Simulation summary

crystal, space group, case, functional, remark, result
cubic C₃NTi₄, Pm-3m, -, r²SCAN, -, highest mode slope 2.7 cm-1/GPa; highest mode Gruneisen parameter 1.20; least Gruneisen parameter of modes from 50 cm-1 1.2; bulk modulus 273 GPa
MgBeSn2As4, I-4, C on As's site, DD-RSH-CAM, -, transition level above valence band (0/-1) 0.04 eV; transition level below conduction band (0/-1) 1.30 eV
cubic C₄Nb₃Ti, Pm-3m, -, r²SCAN, -, bulk modulus 302 GPa
ferroelectric LiO₃Ta, -, -, r²SCAN, -, electron density of states mass 4.3 m_e; effective density of conduction states at 300 K 2.3e+20 per cm³; distance to the next conduction band 0.00 eV; hole mass 3.1 m_e; hole density of states mass 7.3 m_e; effective density of valence states at 300 K 5e+20 per cm³
rhombohedral BCa₂Pt₆Si, R-3m, -, r²SCAN, -, mean Bader charge (Ca) 1.46 e; mean Bader charge (Pt) -0.72 e; mean Bader charge (Si) 1.10 e; mean Bader charge (B) 0.28 e
MnFeSi4, P4/mmm, -, r²SCAN, -, states at the Fermi level 0.34 per eV per atom
monoclinic Ag₂F₇Ti, C2/c, -, r²SCAN, -, field gradient Vzz (Ag) 6.92 ×10²¹ V/m²; field gradient's asymmetry (Ag) 0.32; field gradient Vzz (Ti) -5.48 ×10²¹ V/m²; field gradient's asymmetry (Ti) 0.32; quadrupole coupling size (Ti) 32.7 MHz; highest NQR line (Ti) 6.93 MHz
orthorhombic Ba₂Bi₄Cd₃, Cmce, -, r2SCAN+rVV10, -, "electrons per atom (filled shells, Ba 5p) 6.0; band centre from the Fermi level (filled shells, Ba 5p) -13.78 eV; electrons per atom (filled shells, Cd 4d) 10; band centre from the Fermi level (filled shells, Cd 4d) -8.96 eV; electrons per atom (filled shells, Bi 6s) 1.9; band centre from the Fermi level (filled shells, Bi 6s) -10.59 eV"
orthorhombic SiS2, Ibam, "(110) surface, ending in S over S and 2 Si, from the bulk band edges", HSE, -, surface ionization energy 6.86 eV
SrCrSeO6, C2, -, r2SCAN and HSE06, signs depend on the cell's orientation, piezoelectric strain coefficient (d14) 13.3 pC/N; piezoelectric strain coefficient (d16) 17.9 pC/N; piezoelectric strain coefficient (d21) 0.1 pC/N; piezoelectric strain coefficient (d22) 1.0 pC/N; piezoelectric strain coefficient (d23) 0.7 pC/N; piezoelectric strain coefficient (d25) -1.0 pC/N
K2Ca(CO3)2, R-3m, -, r2SCAN0, -, isotropic shear modulus 25.3 GPa; isotropic Young's modulus 65.8 GPa; isotropic Poisson's ratio 0.300; elastic constant C11 134 GPa; elastic constant C12 42.7 GPa; elastic constant C13 33.1 GPa
triclinic BiCdSb, P1, -, r²SCAN, -, bulk modulus 27 GPa